Calculations on copper(II) chloroaluminate (P2_1/c) with r²SCAN+rVV10 yield a bulk over shear modulus of 1.84, a longitudinal sound speed of 2.87 km/s, a transverse sound speed of 1.61 km/s, a mean sound speed of 1.79 km/s, a Debye temperature of 182 K and a minimum lattice thermal conductivity of 0.39 W/(m K).
With r²SCAN+rVV10, we obtain for scandium oxide bromide (Pmmn) a bulk over shear modulus of 1.53, a longitudinal sound speed of 4.36 km/s, a transverse sound speed of 2.58 km/s, a mean sound speed of 2.85 km/s, a Debye temperature of 312 K and a minimum lattice thermal conductivity of 0.71 W/(m K).
Calculations on Co2CuO8P2 (P-1) with r²SCAN+U yield a bulk over shear modulus of 2.12, a longitudinal sound speed of 6.07 km/s, a transverse sound speed of 3.26 km/s, a mean sound speed of 3.64 km/s, a Debye temperature of 486 K and a minimum lattice thermal conductivity of 1.4 W/(m K).
Calculations on GeIn2S4 (C2/m) with DFT (r2SCAN) yield a bulk over shear modulus of 2.07, a longitudinal sound speed of 4.58 km/s, a transverse sound speed of 2.48 km/s, a mean sound speed of 2.77 km/s, a Debye temperature of 293 K and a minimum lattice thermal conductivity of 0.67 W/(m K).